Calculated properties

| Crystal | Symmetry | Method | ε′(633 nm) | Imaginary permittivity ε″ at 633 nm |
|---|---|---|---|---|
| Ca6AgAl | I4/mmm | DFT-r2SCAN | -8.9 | 4.6 |
| V3Cr2B6 | Cmmm | DFT-r2SCAN | 1.3 | 20 |
| MgSc5N6 | C2/m | DFT-r2SCAN | 6.0 | 1.2 |
| orthorhombic SrAu4Ga intermetallic | #63 | DFT-r2SCAN | -17 | 16 |
| orthorhombic Ti3Ga5 intermetallic | #63 | DFT-r2SCAN | 3.6 | 19 |
| tetragonal Ba2LaTeO6 | #87 | DFT-r2SCAN | 4.0 | 0.05 |
| tetragonal Rh2FeAl intermetallic | #123 | DFT-r2SCAN | 6.5 | 20 |
| trigonal Co2RuIr2 intermetallic | #164 | DFT-r2SCAN | -21 | 39 |
| orthorhombic Nb4B3C2 | #63 | DFT-r2SCAN | 4.0 | 37 |
| rhombohedral Mg4IrPt2 intermetallic | #166 | DFT-r2SCAN | -11 | 18 |
| HfNiSb | P-6m2 | DFT-r2SCAN | 8.6 | 15 |
| Sc6RhBi2 | P-62m | DFT-r2SCAN | 3.2 | 12 |
| La4SbAs2Se | P2/m | r2SCAN+rVV10 | 9.2 | 6.6 |
| orthorhombic YPt4 intermetallic | #74 | DFT-r2SCAN | -5.6 | 26 |
| tetragonal Mg4Zn3In intermetallic | #123 | DFT-r2SCAN | -19 | 9.2 |
| orthorhombic La3As2S | #71 | r2SCAN+rVV10 | 8.8 | 4.0 |